DFT results

## KCd2Zn2As2P in R-3m
DFT-r2SCAN results
mean Bader charge (K): 0.78 e
mean Bader charge (Cd): 0.64 e
mean Bader charge (Zn): 0.51 e
mean Bader charge (As): -0.99 e
mean Bader charge (P): -1.08 e

## tetragonal Ag3Au4Ge in I4/mmm
DFT-r2SCAN results
mean Bader charge (Ag): 0.23 e
mean Bader charge (Au): -0.27 e
mean Bader charge (Ge): 0.39 e

## rhombohedral MgNiF6 in R-3
r2SCAN+U results
mean Bader charge (Mg): 1.81 e
mean Bader charge (Ni): 1.93 e
mean Bader charge (F): -0.62 e

## rhombohedral Nb6Al7 in R-3m
DFT-r2SCAN results
mean Bader charge (Nb): 0.27 e
mean Bader charge (Al): -0.23 e